crystal  space group  theory  energy of mixing from Pt2Ni2GeSi and Pd2Ni2GeSi in the P4mm structure [meV/atom]
PdPtNi2GeSi  P4mm, tetragonal  RPA@r2SCAN  -7.188